Compound, Symmetry, Functional, Remark, Magnetic moment [μB/formula unit]
In2CrO3, P-1, r²SCAN+U, the magnetic order is undecided, 3.0
copper metasilicate (CuSiO3), "R32, #155", LDA+U, another spin order may be lower, 1.0
PbPr2S4 (lead praseodymium sulfide), "I-42d, #122", r²SCAN+rVV10, 4f moments left out, 0.00
hauerite (manganese disulfide), "Pa-3, #205", HSE06+D3, D3 may have made this false; in its own antiferromagnetic order, 0.00
Yb2WO6 (ytterbium tungsten oxide), "P2/c, #13", DFT (r2SCAN), -, 2.00
MgZnTeSe, P3m1, hybrid DFT (HSE06), -, 0.00
Ra4Bi3O10 (radium bismuth oxide), "I4/mmm, #139", DFT (r2SCAN), -, 0.00
MoOsB4, Pnma, DFT (r2SCAN), -, 0.00
CaLaGe3 (calcium lanthanum germanide), "Cmcm, #63", DFT (r2SCAN), -, 0.00
AgInAlSe4, I-4, r²SCAN+rVV10, -, 0.54
B2 Fe4 Mn1 P1, "I4/mcm, #140", DFT (r2SCAN), -, 11.19
Sr3MnSnO7, I4mm, r²SCAN+U, -, 0.00